Calculated properties

Calculations on S1 Te1 Tl1 (P1) (+0.75% biaxial strain in the (001) plane) with hybrid DFT (HSE06) yield a cell volume per atom of 33.1 Å³/atom.

With SevenNet-l3i5 (machine-learned potential), we obtain for Co4 In1 Sc5 (P4/mmm) a cell volume per atom of 16.8 Å³/atom.

Calculations on Hg1 In1 Pd1 Pt1 (Pmmm) with DFT (PBEsol) yield a cell volume per atom of 17.2 Å³/atom.

Calculations on Mo8 Ti1 (I4/mmm) with DFT (PBEsol) yield a cell volume per atom of 15.3 Å³/atom.